Calculated properties

compound & space group & system & theory & Sn Mössbauer shift δ (w.r.t. CaSnO$_{3}$ or SnO$_{2}$) [mm/s] & Sn quadrupole splitting [mm/s] & principal component of the electric field gradient at the tin site [×10²¹ V/m²] & Sn quadrupolar asymmetry parameter η$_{Q}$ \\
\hline
Cs$_{3}$Sn$_{4}$Cl$_{12}$ & Im$\bar{3}$m & 119Sn Mössbauer spectrum & r²SCAN+rVV10 & 3.77 & -0.14 & 1.65 & 0.00 \\
SnVS$_{3}$ & Pnma & 119Sn Mössbauer spectrum & r²SCAN+rVV10 & 2.97 & -0.68 & 7.26 & 0.93 \\
La4SnP2 & Cmcm & 119Sn Mössbauer spectrum & r²SCAN+rVV10 & 1.93 & 0.70 & -8.36 & 0.25 \\
SmAuSn & P63mc & 119Sn Mössbauer spectrum & r²SCAN & 1.75 & -0.71 & 8.54 & 0.00 \\
K$_{10}$SrSn$_{12}$ & I$\bar{4}$3m & 119Sn Mössbauer spectrum & r²SCAN & 2.27 & 0.89 & -9.54 & 0.90 \\
AgSnAsS$_{4}$ & Imma & 119Sn Mössbauer spectrum & r²SCAN & 1.18 & 0.41 & -4.83 & 0.42 \\
NiSnF$_{6}$ & C2/m & 119Sn Mössbauer spectrum & r²SCAN & -0.35 & 0.04 & -0.42 & 0.90 \\
CuSn$_{2}$ & I4/mcm & 119Sn Mössbauer spectrum & r²SCAN & 2.66 & 0.34 & -4.11 & 0.22 \\
RbPuSn2F8 & P2/m & 119Sn Mössbauer spectrum & r²SCAN+rVV10 & 3.81 & 1.72 & -20.7 & 0.01 \\
La$_{4}$SnBi$_{2}$Te & I$\bar{4}$m2 & 119Sn Mössbauer spectrum & r²SCAN+rVV10 & 2.01 & 0.27 & -3.26 & 0.00 \\
La$_{6}$CoRuSn$_{2}$ & I4/mmm & 119Sn Mössbauer spectrum & r²SCAN & 1.82 & 0.05 & -0.62 & 0.00 \\
NaLiSnBr$_{4}$ & Imma & 119Sn Mössbauer spectrum & r²SCAN+rVV10 & 4.27 & 0.29 & -3.46 & 0.07 \\
YIrSn & Pnma & 119Sn Mössbauer spectrum & r²SCAN & 1.55 & -1.07 & 12.7 & 0.33 \\
Sr2Rh2Sn & C2/c & 119Sn Mössbauer spectrum & r²SCAN & 1.79 & 0.78 & -9.37 & 0.15 \\
FrLiSnF$_{6}$ & P312 & 119Sn Mössbauer spectrum & r²SCAN & -0.24 & -0.08 & 1.01 & 0.00 \\
Ag$_{2}$AlSnSe$_{4}$ & I$\bar{4}$ & 119Sn Mössbauer spectrum & r²SCAN+rVV10 & 2.99 & 0.16 & -1.98 & 0.00 \\
Ca2Ga3Sn & Cm & 119Sn Mössbauer spectrum & r²SCAN & 2.01 & -0.64 & 7.48 & 0.41 \\
MnCu$_{4}$Sn & F$\bar{4}$3m & 119Sn Mössbauer spectrum & r²SCAN & 1.50 & -0.02 & 0.21 & 0.00 \\
Cu2RhSn & P4/mmm & 119Sn Mössbauer spectrum & r²SCAN & 1.45 & -0.73 & 8.85 & 0.00 \\
In$_{2}$SnSe$_{4}$ & P$\bar{4}$2m & 119Sn Mössbauer spectrum & r²SCAN+rVV10 & 3.88 & 0.45 & -5.43 & 0.00 \\
Ba$_{2}$Sn$_{2}$As$_{2}$P & C2/m & 119Sn Mössbauer spectrum & r²SCAN+rVV10 & 2.32 & -0.43 & 4.93 & 0.52 \\
Ac$_{3}$Al$_{4}$Sn$_{2}$ & C2/m & 119Sn Mössbauer spectrum & r²SCAN & 1.70 & 0.57 & -6.93 & 0.00 \\
Sr$_{2}$Ag$_{3}$Sn & Pmc2$_{1}$ & 119Sn Mössbauer spectrum & r²SCAN & 1.89 & -0.49 & 5.40 & 0.75 \\